First-principles data

Q: What does r2SCAN give for the W-Ni-Cu compound WNi$_{3}$Cu$_{2}$ (Amm2, no. 38)?
A: The conventional cell volume (Z = 2) is 139.3 Å³.

Q: What does HISS+SOC give for the Au-In-Ag compound AuInAg$_{2}$ (P4mm, no. 99)?
A: The conventional cell volume is 74.94 Å³ and the number of formula units Z is 1.

Q: What does rVV10 give for Hg2TeO3 (Pma2)?
A: The conventional cell volume (Z = 2) is 244.3 Å³.

Q: What does r2SCAN give for Cs$_{2}$NaAlF$_{6}$ (cesium sodium aluminum fluoride) (Fm$\bar{3}$m, no. 225)?
A: The conventional cell volume is 633.1 Å³ and the number of atoms in the cell is 40.

Q: What does MACE-MPA-0 (machine-learned potential) give for Ta3Nb3Co4Cu2 (I4/mmm)?
A: The conventional cell volume is 347.5 Å³ and the number of formula units Z is 2.

Q: What does PBEsol give for C1 Hf2 N1 (R3m, no. 160)?
A: The conventional cell volume (hexagonal axes) is 179.0 Å³ and the number of formula units Z is 3.

Q: What does PBE give for Ni1 Sb1 Si1 (Pbca, no. 61)?
A: The conventional cell volume is 412.8 Å³, the number of formula units Z is 8 and the volume per atom is 17.20 Å³.

Q: What does r²SCAN-L give for fluorite-type CoSi$_{2}$?
A: The conventional cell volume is 151.3 Å³ and the number of atoms in the cell is 12.

Task: estimate the r2SCAN result for Bi4 Ga7 P2 Sb1 (R3m, no. 160).
Answer: conventional cell volume (hexagonal axes) 1176 Å³ and number of atoms in the cell 42

Task: estimate the PBE result for Ge2 N4 Si1 (R3m, no. 160).
Answer: conventional cell volume (hexagonal axes) 409.0 Å³ and number of atoms in the cell 42

Q: What does PET-OMAD-S (machine-learned potential) give for Cu2 Ge1 Se3 (Cc, no. 9)?
A: The conventional cell volume is 506.9 Å³ and the number of atoms in the cell is 24.

Task: estimate the LDA result for ordered Sn$_{0.5}$Ge$_{0.5}$Te$_{0.75}$Se$_{0.25}$ (Pm, no. 6).
Answer: conventional cell volume (8 atoms) 219.3 Å³

Q: What does r2SCAN give for Cu$_{6}$InO$_{8}$ (copper indium oxide) (Fm$\bar{3}$m, no. 225)?
A: The conventional cell volume (Z = 4) is 764.4 Å³.

Task: estimate the PBEsol result for the Sr-Pd compound SrPd (Cmcm, no. 63).
Answer: conventional cell volume (Z = 4) 209.0 Å³ and volume per atom 26.12 Å³

Q: What does PET-OMat-S (machine-learned potential) give for ordered MgS$_{0.375}$Se$_{0.5}$Te$_{0.125}$ (P4/mmm, no. 123)?
A: The conventional cell volume (16 atoms) is 329.6 Å³.

Task: estimate the vdW-DF-C09 result for ScCl (scandium chloride) (R$\bar{3}$m, no. 166).
Answer: conventional cell volume (hexagonal axes) 269.1 Å³ and number of atoms in the cell 12

Task: estimate the r2SCAN result for RbTmO2 (R-3m).
Answer: conventional cell volume (hexagonal axes) 196.6 Å³ and number of formula units Z 3

Task: estimate the HSE06 result for Cl6 Cs2 Se1 (Fm$\bar{3}$m, no. 225).
Answer: conventional cell volume (36 atoms) 1179 Å³

Task: estimate the r2SCAN result for Sr$_{2}$ScOsO$_{6}$ (strontium scandium osmium oxide) (I4/m, no. 87).
Answer: conventional cell volume (Z = 2) 255.2 Å³

Q: What does PBEsol give for cubic double perovskite Sr$_{2}$CrMoO$_{6}$?
A: The conventional cell volume is 466.0 Å³ and the number of formula units Z is 4.

Task: estimate the r2SCAN result for LiMgAlP$_{2}$ (lithium magnesium aluminum phosphide) (P2$_{1}$/c, no. 14).
Answer: conventional cell volume 376.6 Å³, number of formula units Z 4 and volume per atom 18.83 Å³

Q: What does PBEsol give for Sc2NiZn (Cmmm)?
A: The conventional cell volume is 132.7 Å³ and the number of formula units Z is 2.

Task: estimate the r2SCAN result for ZnGa2N2 (R-3m).
Answer: conventional cell volume (hexagonal axes) 175.5 Å³ and number of atoms in the cell 15

Task: estimate the PET-OMAD-S+D3(BJ) (machine-learned potential) result for Ag1 Al1 S1 Se1 (R3m, no. 160).
Answer: conventional cell volume (hexagonal axes) 265.8 Å³, number of formula units Z 3 and volume per atom 22.15 Å³